Simulation summary

1. hexagonal Sc2Zr2Mn3Ni3Ru2 in P-6m2: r2SCAN unit cell volume 179.9 Å³, number of formula units Z 1
2. SrSb2HfO6 in R3: PBEsol unit cell volume (hexagonal axes, Z = 3) 508.1 Å³
3. UWB2 in Pnma: r2SCAN unit cell volume (16 atoms) 207.8 Å³, volume per atom 12.99 Å³
4. orthorhombic BaSrSnZrO6 in Pmmm: r2SCAN unit cell volume 141.4 Å³, number of formula units Z 1
5. cubic ZrGe (zirconium germanide) in Fm-3m: OFR2 unit cell volume 160.5 Å³, number of atoms in the cell 8
6. Pb2Ag2Bi2Se3S3 in Pm: MACE-MPA-0 (machine-learned potential) unit cell volume 329.7 Å³, number of formula units Z 1
7. cubic AuSnSb (gold tin antimonide) in F-43m: SevenNet-0 (machine-learned potential) unit cell volume 323.6 Å³, number of atoms in the cell 12
8. trigonal intermetallic Pt9AlGa2 in P-3m1: AM05 unit cell volume 174.6 Å³, number of formula units Z 1
9. Mo4TcP5 in Amm2: r2SCAN unit cell volume 286.2 Å³, number of formula units Z 2, volume per atom 14.31 Å³
10. hexagonal intermetallic HfZr in P-6m2: rSCAN unit cell volume 45.70 Å³, number of formula units Z 1
11. cubic intermetallic V3Ni in Pm-3n: rVV10 unit cell volume (Z = 2) 103.1 Å³, volume per atom 12.89 Å³
12. rhombohedral intermetallic ZrNbFe3Co in R3m: r2SCAN unit cell volume (hexagonal axes) 255.1 Å³, number of formula units Z 3